Computed values

[r2SCAN+SOC] Sn7Ge2Si5 (space group R3m), aluminum replacing germanium (next to 1 Si and 3 Sn), sublattice concentration 1/6 (remark: doubtful: it includes the strain energy of another functional's geometry): substitution energy = 0.32 eV
[rVV10] γ-InSe (space group R3m), Nb substituting for In (site 2 of 2), 1 in 14: calculated gap between filled and empty levels = 0.000 eV
[PET-MAD-S 1.6 (machine-learned potential)] TaRh (space group P2/m), (001) surface, 11.3 Å film: surface energy = 2.29 J/m²
[OFR2] ZrRhGa (space group P-6m2): volume = 16.5 Å³ per atom